Computed values

Holes in monoclinic H2MgO6Se2 (space group P2_1/c) was studied in r2SCAN + SOC (remark: The holes are so heavy that they may hop rather than move in bands, which the calculation assumes), where its Seebeck coefficient at 600 K (doping 1e+18 per cm³) equals 812 μV/K, its Seebeck coefficient at 600 K (doping 1e+19 per cm³) equals 614 μV/K, its Seebeck coefficient at 600 K (doping 1e+20 per cm³) equals 415 μV/K and its Seebeck coefficient at 600 K (doping 1e+21 per cm³) equals 213 μV/K.
Electrons in BiSb3Te6 (space group Cm) was studied in r2SCAN + SOC (remark: The undoped crystal's own electrons and holes change the coefficient by 10 μV/K or more up to 10¹⁸ per cm³ at 300 K, up to 10¹⁹ at 600 K and up to 10²⁰ at 900 K, and the second set's often at heavier doping and lower temperature too. Those values, of which some even have their sign reversed, hang on the gap, and on giving electrons and holes the same relaxation time. r2SCAN usually makes a gap too narrow. HSE06 gives these bands a gap of 0.12 eV), where its Seebeck coefficient at 600 K (doping 1e+18 per cm³) equals 36 μV/K, its Seebeck coefficient at 600 K (doping 1e+19 per cm³) equals -46 μV/K, its Seebeck coefficient at 600 K (doping 1e+20 per cm³) equals -101 μV/K and its Seebeck coefficient at 600 K (doping 1e+21 per cm³) equals -59 μV/K.
Within HSE06 + SOC, electrons in monoclinic La3NOSe2 (space group C2/m) is found to have a Seebeck coefficient at 600 K (doping 1e+18 per cm³) of -607 μV/K, a Seebeck coefficient at 600 K (doping 1e+19 per cm³) of -410 μV/K, a Seebeck coefficient at 600 K (doping 1e+20 per cm³) of -225 μV/K and a Seebeck coefficient at 600 K (doping 1e+21 per cm³) of -97 μV/K.